GdOs2Si2 [I4/mmm, #139]
functional: DFT (r2SCAN)
absorption of a small sphere in water (400 to 700 nm): 17 μm²/μm³
absorption of a small sphere in water (700 to 1350 nm): 9.1 μm²/μm³

CaScSn [P4/nmm, #129]
functional: DFT (r2SCAN)
absorption of a small sphere in water (400 to 700 nm): 16 μm²/μm³
absorption of a small sphere in water (700 to 1350 nm): 3.4 μm²/μm³